Computed values

r²SCAN gives SrCa8Pd6 (R-3) a volume-normalised absorption cross-section of a small spherical particle in water over 400–700 nm of 36 μm²/μm³ and a volume-normalised absorption cross-section of a small spherical particle in water over 700–1350 nm of 5.8 μm²/μm³.
r2SCAN+U predicts that LaCoTeO6 (P312) (remark: signs depend on the cell's orientation) has a piezoelectric modulus d14 of -8.0 pC/N and a piezoelectric modulus d22 of -4.3 pC/N.
HSE predicts that Li2PaCl6 (P4_2/mnm) has a calculated lowest direct bandgap of 3.45 eV.
r2SCAN+rVV10 predicts that Ge2STe (R3m) (4 GPa) (remark: without LO-TO splitting) has a highest phonon wavenumber at q = 0 (without LO–TO splitting) of 229 cm-1.
r2SCAN+SOC gives CaMg2Sb2 (P-3m1) (remark: The undoped crystal's own electrons and holes change the coefficient by 10 μV/K or more up to 10¹⁸ per cm³ at 900 K, and the second set's often at heavier doping and lower temperature too. Those values hang on the gap, and on giving electrons and holes the same relaxation time. r2SCAN usually makes a gap too narrow. HSE06 gives these bands a gap of 1.14 eV) a σ_a/τ (undoped, 600 K) of 0.00040 ×10¹⁸ per Ω m s, a σ_a/τ (undoped, 900 K) of 0.021 ×10¹⁸ per Ω m s, an intrinsic c-axis conductivity normalised by the relaxation time τ at 600 K of 0.00033 ×10¹⁸ per Ω m s and an intrinsic c-axis conductivity normalised by the relaxation time τ at 900 K of 0.014 ×10¹⁸ per Ω m s.
r²SCAN gives Zr6CN5 (C2/m) a ħω_p (r²SCAN) of 6.28 eV, a ρ(300 K) for 8 nm × 8 nm wire from r2SCAN of 30.6 micro-ohm cm, a phonon-limited resistivity at 77 K from the Ziman formula (r2SCAN) of 1.34 micro-ohm cm, a τ_Drude (300 K, r2SCAN) of 7.3 fs, a temperature coefficient of the phonon-limited resistivity at 300 K in r2SCAN of 0.446 % per K and a resistivity anisotropy ρ_max/ρ_min (r2SCAN) of 1.26.
r²SCAN predicts that Au2IrO3 (C2/m) (remark: the magnetic order is undecided) has a net magnetic moment μ of 0.01 μB/atom.
r²SCAN predicts that the (111) surface of HfMoTc2 (Fm-3m) has a surface energy γ of 3.13 J/m2.